Simulation summary

Sn3MnSr in Pm-3m, in the SrMnGa3 lattice by PBEsol+DMFT => Sommerfeld constant 49.465 mJ/(mol K²)
Co2CaSiSb in Fmm2 by PBEsol+DMFT => Sommerfeld constant 11.135 mJ/(mol K²)
SnNi2As in Pmmn by PBEsol+DMFT => Sommerfeld constant 5.512 mJ/(mol K²)
Y4Ru2Zn2BC in Pmma, 2 + 2 superlattice by PBEsol+DMFT => Sommerfeld constant 14.12 mJ/(mol K²)